| formula | symmetry | functional | result |
|---|---|---|---|
| C40 tantalum digermanide | - | DFT-r2SCAN | conventional cell volume 144.3 Å³; number of atoms in the cell 9; volume per atom 16.03 Å³ |
| VNi2O4 | Fd-3m | DFT-r2SCAN | conventional cell volume (Z = 8) 560.0 Å³ |
| TiTaNbRu3 | Pmm2 | PET-OMAD-S (machine-learned potential) | conventional cell volume 180.2 Å³; number of formula units Z 2; volume per atom 15.02 Å³ |
| FeCo10Ni | Pmm2 | PET-OMat-S (machine-learned potential) | conventional cell volume (Z = 1) 130.0 Å³ |
| InCuGaF6 | P312 | PET-MAD-S 1.6 (machine-learned potential) | conventional cell volume 123.3 Å³; number of atoms in the cell 9 |
| ordered Ta0.5Nb0.5 | Cmmm | DFT-r2SCAN | conventional cell volume (4 atoms) 72.24 Å³; volume per atom 18.06 Å³ |
| ScInSe2O6F2 | Pm | DFT-r2SCAN | conventional cell volume (Z = 1) 176.4 Å³ |
| Al2WTi | Pmmm | PET-OMat-S (machine-learned potential) | conventional cell volume (Z = 1) 62.83 Å³ |
| Y2AsSb | P-6m2 | DFT-r2SCAN | conventional cell volume 442.6 Å³; number of formula units Z 4 |
| SiS | Pmma | DFT-r2SCAN | conventional cell volume (4 atoms) 100.8 Å³ |
| ordered Mg0.5Hg0.5Se | P-4m2 | DFT-r2SCAN | conventional cell volume (4 atoms) 111.3 Å³; volume per atom 27.84 Å³ |
| K2GeI4 | I4/mmm | PET-OMAD-S (machine-learned potential) | conventional cell volume (Z = 2) 584.5 Å³ |
| Mg3SbBr3 | Pm-3m | r²SCAN+rVV10 | conventional cell volume (7 atoms) 180.2 Å³; volume per atom 25.74 Å³ |
| BaSc2As2 | I4/mmm | DFT (LDA) | conventional cell volume (Z = 2) 251.2 Å³ |
| TiScO | P3m1 | DFT-r2SCAN | conventional cell volume 81.66 Å³; number of atoms in the cell 6 |
| ordered Sn2Se2.5S0.5 | P2/m | rVV10 | conventional cell volume (10 atoms) 266.1 Å³; volume per atom 26.61 Å³ |